Calculated properties

Q: What does DFT (PBE) give for NaGeTaO5 (C2/c)?
A: The cell volume is 428.8 Å³, the number of formula units Z is 4 and the volume per atom is 13.40 Å³.

Q: What does DFT (r2SCAN) give for InGa4N3As2 (R3m)?
A: The cell volume (hexagonal axes) is 493.1 Å³ and the number of formula units Z is 3.